Simulation summary

compound, space group, system, functional, result
Sn2Ge9Si, P3m1, "Sb substituting for Sn (site 1 of 2), 1 in 8", HSE, calculated energy of the lowest unoccupied state relative to the highest occupied state 0.000 eV
CaSeO3, P21/c, "H substituting for O (site 2 of 3), 1 in 24", DSH, calculated energy of the lowest unoccupied state relative to the highest occupied state 3.413 eV; net magnetic moment of the simulation cell (spin only) 1 Bohr magnetons; highest spin magnetic moment among all atomic sites 0.238 Bohr magnetons
BaScAgS2Se, Cmcm, "Co substituting for Ag, 1 in 6", B3LYP, calculated energy of the lowest unoccupied state relative to the highest occupied state 1.775 eV; net magnetic moment of the simulation cell (spin only) 2 Bohr magnetons; highest spin magnetic moment among all atomic sites 1.813 Bohr magnetons
ordered In0.25Ga0.75P0.25Sb0.75, No. 38, "S incorporated on the Sb sublattice (next to 3 Ga and 1 In), 1/12 substitution", WC, calculated energy of the lowest unoccupied state relative to the highest occupied state 0.000 eV